DFT results

r2SCAN predicts that FrTl(SO4)2 (R-3) has a mean Bader basin volume (Fr) of 41.2 Å³, a mean Bader basin volume (Tl) of 15.2 Å³, a mean Bader basin volume (S) of 3.6 Å³ and a mean Bader basin volume (O) of 16.3 Å³.
r2SCAN predicts that ScNiIr5SnB (Imm2) has a shear modulus of 113 GPa and a Young's modulus of 296 GPa.
HSE06 with spin–orbit coupling predicts that beta-ZrSi (Cmcm) has a undoped conductivity over relaxation time (a, 300 K) of 250 ×10¹⁸ per Ω m s, a undoped conductivity over relaxation time (a, 600 K) of 250 ×10¹⁸ per Ω m s, a undoped conductivity over relaxation time (a, 900 K) of 250 ×10¹⁸ per Ω m s, a undoped conductivity over relaxation time (b, 300 K) of 280 ×10¹⁸ per Ω m s, a undoped conductivity over relaxation time (b, 600 K) of 280 ×10¹⁸ per Ω m s and a undoped conductivity over relaxation time (b, 900 K) of 280 ×10¹⁸ per Ω m s.
r2SCAN gives Ca2Cu4AlSi3 (P-4m2, no. 115) a calculated band gap of 0.00 eV.
r2SCAN gives Sc6Zr2Ag (P-62m) a shear modulus of 35.6 GPa, a Young's modulus of 91.0 GPa, a Poisson ratio of 0.28, a density of 4.44 g/cm³, a hydrostatic bulk modulus of 67.9 GPa and a universal anisotropy index of 0.03.
r2SCAN predicts that NaAlSi3O8 (P-1) has a quadrupole coupling size (Al) of 2.86 MHz and a highest NQR line (Al) of 0.784 MHz.
r2SCAN predicts that BaCu6P2 (P4/mmm) has a density of 6.69 g/cm³, an energy above competing phases of 2 meV/atom, a cohesive energy of 3.95 eV/atom and a states at Fermi level of 0.29 per eV per atom.
r2SCAN gives Sc3Au4Zn2Ga2 (P-3m1, no. 164) a states at Fermi level with spin-orbit coupling of 0.40 per eV per atom.
r2SCAN gives Li2CoGeS4 (Pc) a bulk over shear modulus of 2.15, a longitudinal sound speed of 5.07 km/s, a transverse sound speed of 2.72 km/s, a mean sound speed of 3.04 km/s, a Debye temperature of 334 K and a minimum lattice thermal conductivity of 0.80 W/(m K).
r2SCAN+rVV10 predicts that CaZnBi2 (I4/mmm, no. 139) has a mean interband ε2 from 800 to 2500 nm of 12.
r2SCAN gives Na2Si (P3_121, no. 152) a density of 1.32 g/cm³, an energy above competing phases of 195 meV/atom, a cohesive energy of 2.13 eV/atom and a states at Fermi level of 0.33 per eV per atom.
HSE06 predicts that the complex formed by a substitutional gold impurity and a substitutional sulfur impurity in diamond cubic Si (Fd-3m, no. 227) has a binding energy (positive if they attract) (Au_Si(0) + S_Si(+1) → Au_Si–S_Si(+1)) of 1.81 eV, a binding energy (positive if they attract) (Au_Si(-1) + S_Si(+1) → Au_Si–S_Si(0)) of 1.96 eV and a binding energy (positive if they attract) (Au_Si(-1) + S_Si(0) → Au_Si–S_Si(-1)) of 1.89 eV.
r2SCAN predicts that YBi3Ru4O14 (R-3m, no. 166) has a field gradient Vzz (Y) of -16.5 ×10²¹ V/m², a field gradient's asymmetry (Y) of 0.15, a field gradient Vzz (Bi) of -10.1 ×10²¹ V/m², a field gradient's asymmetry (Bi) of 0.71, a quadrupole coupling size (Bi) of 104 MHz and a highest NQR line (Bi) of 16.5 MHz.
r2SCAN+rVV10 with HSE06 band edges predicts that substitutional oxygen on the phosphorus site in Cd2Sn2AsP3 (C2, no. 5) (site multiplicity 2, Wyckoff letter b, coordinates 0, 0.75, 0.5) (remark: further charges may be stable) has a transition level above valence band (+1/-1) of 0.73 eV and a transition level below conduction band (+1/-1) of 0.23 eV.
HISS gives a (001) film of HfCoAl2 (thickness ≈ 13 Å, indices referred to the ordered cell, In substituted for the outermost Al) a calculated band gap of 0.00 eV.
r2SCAN+rVV10 gives GeTeSe (P1, no. 1) a bulk modulus of 21 GPa.
r2SCAN with the gap of HSE06, with independent particles predicts that hexagonal InGaO3 has a highest principal refractive index at 1550 nm of 1.95.
r2SCAN+rVV10 predicts that CoPd2Te6 (P-31m, no. 162) (remark: metallic, and in good metals electrons carry most of the heat) has a bulk over shear modulus of 2.08, a longitudinal sound speed of 3.56 km/s, a transverse sound speed of 1.93 km/s, a mean sound speed of 2.15 km/s, a Debye temperature of 223 K and a minimum lattice thermal conductivity of 0.50 W/(m K).
r2SCAN gives Ta4Nb3Cr (P4/mmm, no. 123) a sizes of spin moments (with spin-orbit coupling, Cr) of 1.06 μB.
r2SCAN+rVV10 predicts that PbHfS3 (Pnma, no. 62) (temp. 600 K) has a median speed (heat carriers along the best direction) of 1.4 km/s and a median lifetime (heat carriers along the best direction) of 2.9 ps.
r2SCAN+rVV10 predicts that NaB3H8 (Pmn2_1, no. 31) has a bulk modulus of 19 GPa.
r2SCAN gives Ba2AlGe3 (Fmmm, no. 69) a plasma frequency of 3.51 eV, a rms Fermi velocity of 5.26 ×10⁵ m/s, a resistivity times mean free path of 22.8 ×10⁻¹⁶ Ω m², a lowest plasma frequency of 1.95 eV, a highest plasma frequency of 4.21 eV and a resistivity times mean free path along best axis of 16.6 ×10⁻¹⁶ Ω m².
r2SCAN gives Be2GeSiP4 (I-4, no. 82) an electron density of states mass of 0.35 m_e, an effective density of conduction states at 300 K of 5.2e+18 per cm³, a distance to the next conduction band of 0.38 eV, a hole mass of 0.40 m_e, a hole density of states mass of 1.1 m_e and an effective density of valence states at 300 K of 2.8e+19 per cm³.
r2SCAN+rVV10 gives Eu4OI6 (P6_3mc, no. 186) a distance to the next valence band of its spin of 0.00 eV and a distance to the valence top of the other spin of 2.67 eV.
r2SCAN+rVV10 predicts that Ba2PtBi3 (Fmmm, no. 69) has a nearest neighbours (Pt–Bi) of 2.68 Å, a nearest neighbours (Ba–Pt) of 3.38 Å and a nearest neighbours (Ba–Bi) of 3.53 Å.
rev-vdW-DF2 gives Ca7Bi3O2 (Cmmm, no. 65) a volume of 24.5 Å³ per atom.
r2SCAN predicts that LaMg4 (Immm, no. 71) has a reflectance (450 nm) of 72 %, a reflectance (550 nm) of 73 %, a reflectance (633 nm) of 75 % and a reflectance (650 nm) of 76 %.
r2SCAN predicts that SrCrN2 (Cmce, no. 64) has a formation energy of -0.94 eV per atom.
r2SCAN with spin–orbit coupling predicts that Mg2Co3Ge (P6_3/mmc, no. 194) has an orbital moments (spins along c, Co) of 0.089 μB and an orbital moments (spins along a, Co) of 0.066 μB.
r2SCAN gives Sc6Ru5Sn (Immm, no. 71) a shear modulus of 63.6 GPa, a Young's modulus of 166 GPa, a Poisson ratio of 0.30, a density of 7.21 g/cm³, a hydrostatic bulk modulus of 139 GPa and a universal anisotropy index of 0.07.
r2SCAN gives Sc3MgAl (Cmcm) an electrons per atom (filled shells, Sc 3d) of 1.9, a band centre from the Fermi level (filled shells, Sc 3d) of -1.15 eV, an electrons per atom (filled shells, Al 3p) of 3.0 and a band centre from the Fermi level (filled shells, Al 3p) of -2.01 eV.
r2SCAN gives ZnN6 (C2, no. 5) (-3% equibiaxial strain in (001), other strain components zero) (remark: doubtful) an electron effective mass of 0.96 electron masses.